Calculated properties

Task: estimate the PBEsol+DMFT result for Li2RuGa3 (R-3m).
Answer: electronic heat capacity coefficient γ 5.766 mJ/(mol K²)

Task: estimate the PBEsol+DMFT result for RuW3C2N2 (P3m1, #156).
Answer: electronic heat capacity coefficient γ 9.736 mJ/(mol K²)

Q: What does PBEsol+DMFT give for Mg2Ru3In (Cmmm)?
A: The electronic heat capacity coefficient γ is 29.526 mJ/(mol K²).

Task: estimate the PBEsol+DMFT result for the MoMn2Al(110) surface (P4/mmm, #123) (t_film = 8.3 Å).
Answer: electronic heat capacity coefficient γ 48.92 mJ/(mol K²)

Task: estimate the PBEsol+DMFT result for SrMoS3 (Pm-3m, #221) (6 GPa).
Answer: electronic heat capacity coefficient γ 7.190 mJ/(mol K²)

Task: estimate the PBEsol+DMFT result for Cd2Fe2Ge2N (C2/m, #12).
Answer: electronic heat capacity coefficient γ 8.078 mJ/(mol K²)

Q: What does PBEsol+DMFT give for CoNi4 (I4/mmm, #139) (lattice fixed to that of RhNi4)?
A: The electronic heat capacity coefficient γ is 135.75 mJ/(mol K²).

Q: What does PBEsol+DMFT give for LaNi2AsN (Cmcm, #63) (applied [001]–[010] shear of +4.5%)?
A: The electronic heat capacity coefficient γ is 10.480 mJ/(mol K²).